Calculated properties

We ran r2SCAN+U on β-MnNa2P2O7 and found that its CBM effective mass is 0.52 m₀.

When GaAl2Cu3S6 (space group C2/m) is calculated with PBEsol (remark: doubtful), the CBM effective mass is 0.35 m₀.

When YPS4 (space group C2/m) is calculated with r2SCAN+rVV10, the CBM effective mass is 1.10 m₀.

When Ba2Sb2O2Te3 (space group C2/m) is calculated with LDA, the CBM effective mass is 0.23 m₀.

When HgCdMgTe3 (space group P3m1) is calculated with PBEsol (remark: doubtful: the gap is so narrow that the bands may be inverted), the CBM effective mass is 0.03 m₀.

When NaGaSi (space group P63/mmc) is calculated with PBEsol (remark: doubtful: the gap is so narrow that the bands may be inverted), the CBM effective mass is 0.32 m₀.

When CsNa2LiH4 (space group Cmcm) is calculated with r2SCAN, the CBM effective mass is 1.00 m₀.

When Zn(O2)F2 (space group P2/c) is calculated with r2SCAN+rVV10, the CBM effective mass is 13.00 m₀.

We ran r2SCAN+rVV10 on AlBiS3 (space group P21/c) and found that its CBM effective mass is 1.20 m₀.

When AgO2F (space group Cmcm) is calculated with r2SCAN+rVV10, the CBM effective mass is 6.00 m₀.

When PaAgCsTe3 (space group P21/m) is calculated with r2SCAN+rVV10, the CBM effective mass is 28.00 m₀.

When ordered Ge3Sn0.5Si1.5C3 (space group Pm) ((001) biaxial strain, ε = -1%) is calculated with r2SCAN, the CBM effective mass is 0.33 m₀.

We ran r2SCAN+U on Mn2PO4F (space group C2/c) and found that its CBM effective mass is 0.49 m₀.

When CuC32N8Cl16 (space group C2/m) is calculated with r2SCAN+rVV10, the CBM effective mass is 6.00 m₀.

When MgCd3STe3 (space group R3m) is calculated with rMGGAC, the CBM effective mass is 0.23 m₀.

We ran HSE06 on 2H-TaS2 and found that its CBM effective mass is 2.40 m₀.

When Mg3CaSe4 (space group Cm) is calculated with PBEsol, the CBM effective mass is 0.21 m₀.

When Na4LiAt5 (space group R-3m) is calculated with r2SCAN+rVV10, the CBM effective mass is 0.21 m₀.

When InY5N6 (space group P2/m) is calculated with PBEsol, the CBM effective mass is 0.22 m₀.

When MnCd2Cs3F9 (space group P-3m1) is calculated with r2SCAN+U, the CBM effective mass is 0.48 m₀.

We ran r2SCAN+rVV10 on KH2ICl8 (space group P-1) and found that its CBM effective mass is 0.80 m₀.

We ran r2SCAN on NaPH2 (space group C2/c) and found that its CBM effective mass is 0.52 m₀.

When Na2Li2PaS4 (space group C2/m) is calculated with r2SCAN, the CBM effective mass is 6.00 m₀.

We ran r2SCAN+rVV10 on CsAgLaCl5 (space group C2/c) and found that its CBM effective mass is 16.00 m₀.